HSE06 hybrid DFT predicts that LaIr$_{2}$GaSi in P4/nmm has a calculated band-gap energy of 0.00 eV.
r2SCAN meta-GGA gives Cs$_{3}$(B$_{12}$H$_{12}$)I in R$\bar{3}$m a frequency of the highest phonon mode of 2581 cm⁻¹, an average phonon frequency of 898 cm⁻¹, a T$_{D}$ derived from the average phonon frequency of 1722 K, a maximum phonon gap of 1428 cm⁻¹, a zero-point energy of 167.0 meV per atom and a specific heat capacity at constant volume c$_{V}$ (T = 298 K) of 0.448 kJ/(kg K).
r2SCAN meta-GGA gives Ga$_{2}$Al$_{2}$As$_{2}$O$_{9}$ in Pbam (at a temperature of 300 K) a lattice thermal conductivity along [001] of 8.8 W/mK.
r²SCAN+rVV10 predicts that CsBiSe$_{2}$ in R$\bar{3}$m has an ab-plane hole mass of 0.80 m0 and a m$_{h}$* (∥ c) of 2.1 m0.
r2SCAN meta-GGA gives Mn$_{3}$Ni$_{2}$RhP$_{3}$ in Amm2 a bulk modulus of 148 GPa.
r2SCAN meta-GGA gives La$_{6}$WO$_{12}$ in R$\bar{3}$ (at a temperature of 600 K) a 100 × F$_{cubic}$/F$_{harmonic}$ at classical thermal displacements of 21, a percent of heat-carrying phonon scattering due to four-phonon processes of 10 and a percentage of lattice thermal conductivity from wave-like tunnelling of 30.
r²SCAN+rVV10 gives CeSe2Br2 in C2/m (at 300 K) a lattice contribution to the thermal conductivity along a within one grain of size 100 nm of 0.64 W/mK, a grain-interior phonon thermal conductivity parallel to b at 100 nm grain size of 0.94 W/mK and a lattice thermal conductivity along the c axis within a single 100 nm grain of 0.41 W/mK.
HSE06 hybrid DFT gives TlTiF5 in Imma a calculated band-gap energy of 4.22 eV.
r2SCAN meta-GGA gives wurtz-kesterite Ag$_{2}$ZnSiS$_{4}$ an electron effective mass m* of 0.24 m0.
r²SCAN+U predicts that NpO$_{2}$Cl$_{2}$ in Pnma has an enthalpy of formation of -2.28 eV atom⁻¹.
r2SCAN meta-GGA predicts that RbReCl$_{6}$ in R$\bar{3}$ (under biaxial strain of -1% in the (10$\bar{1}$0) plane) has a lowest zone-centre optic mode frequency (negative when imaginary) of 44.24 cm⁻¹.
r²SCAN+rVV10 predicts that Ge$_{2}$H$_{12}$B$_{2}$N$_{2}$ in P2$_{1}$/c (remark: doubtful) has a hole effective mass (harmonic mean over directions) of 2.413 m0.
r2SCAN meta-GGA predicts that Ca$_{2}$Pt$_{4}$ZnGe$_{3}$ in P$\bar{4}$m2 (remark: elastically unstable) has a crystallographic density D$_{x}$ of 10.2 g cm⁻³.
r²SCAN with HSE06 band edges predicts that Eu replacing Li ($\mathrm{Eu_{Li}}$) in Li$_{2}$MgBr$_{4}$ in Cmmm has a free-to-bound emission linewidth at 300 K (electron capture in charge state +2) of 0.40 eV.
r²SCAN with HSE06 band edges gives F replacing O ($\mathrm{F_{O}}$) in HfW$_{2}$O$_{8}$ in P2$_{1}$3 (4a (0.48, 0.48, 0.48)) (remark: further charges may be stable) a PL FWHM (300 K, hole capture, initial charge 0) of 0.68 eV.
r²SCAN+rVV10 gives La4N2Te2S in C2/m a number of electrons in occupied 5s states per Te atom of 1.7, a mean energy of the filled tellurium 5s states measured from the valence band edge of -10.06 eV, a number of electrons in occupied 5p states per Te atom of 4.6, a mean energy of the filled tellurium 5p states measured from the valence band edge of -1.65 eV, a number of electrons in occupied 3p states per S atom of 4.6 and a mean energy of the filled sulfur 3p states measured from the valence band edge of -3.03 eV.